First-principles data

compound  symmetry  method  result
Sc₂SbTe  P6₃/mmc  r²SCAN+rVV10  principal EFG component Vzz at the Sc site -0.73 ×10²¹ V/m²; scandium electric field gradient (EFG) asymmetry parameter 0.00; abs(CQ) for Sc 3.89 MHz; highest nuclear quadrupole resonance frequency of scandium 0.834 MHz; principal EFG component Vzz at the Sb site 3.04 ×10²¹ V/m²; antimony electric field gradient (EFG) asymmetry parameter 0.00
LaMg₂Bi₃  Pmc2₁  r²SCAN+rVV10  principal EFG component Vzz at the La site 5.94 ×10²¹ V/m²; lanthanum electric field gradient (EFG) asymmetry parameter 0.37; abs(CQ) for La 29.6 MHz; highest nuclear quadrupole resonance frequency of lanthanum 6.25 MHz
Au5Zn  Cmmm  r²SCAN  principal EFG component Vzz at the Zn site 1.11 ×10²¹ V/m²; zinc electric field gradient (EFG) asymmetry parameter 0.24; abs(CQ) for Zn 3.26 MHz; highest nuclear quadrupole resonance frequency of zinc 0.968 MHz
maricite-type NaFePO₄  -  r²SCAN+U  principal EFG component Vzz at the P site 1.06 ×10²¹ V/m²; phosphorus electric field gradient (EFG) asymmetry parameter 0.00
TiNi₆In  P4/mmm  r²SCAN  principal EFG component Vzz at the Ti site 0.50 ×10²¹ V/m²; titanium electric field gradient (EFG) asymmetry parameter 0.00; abs(CQ) for Ti 3.01 MHz; highest nuclear quadrupole resonance frequency of titanium 0.646 MHz; principal EFG component Vzz at the In site 1.29 ×10²¹ V/m²; indium electric field gradient (EFG) asymmetry parameter 0.00
Ti₅VRh₄  P4/mmm  r²SCAN  principal EFG component Vzz at the V site 4.95 ×10²¹ V/m²; vanadium electric field gradient (EFG) asymmetry parameter 0.03; abs(CQ) for V 6.23 MHz; highest nuclear quadrupole resonance frequency of vanadium 1.33 MHz
Na₃HPo  Pm3̄m  r²SCAN  principal EFG component Vzz at the Na site -0.55 ×10²¹ V/m²; sodium electric field gradient (EFG) asymmetry parameter 0.00; abs(CQ) for Na 1.39 MHz; highest nuclear quadrupole resonance frequency of sodium 0.693 MHz; principal EFG component Vzz at the H site 0.00 ×10²¹ V/m²; principal EFG component Vzz at the Po site 0.00 ×10²¹ V/m²
Ti4CSe5  C2/m  r²SCAN  principal EFG component Vzz at the C site -1.16 ×10²¹ V/m²; carbon electric field gradient (EFG) asymmetry parameter 0.01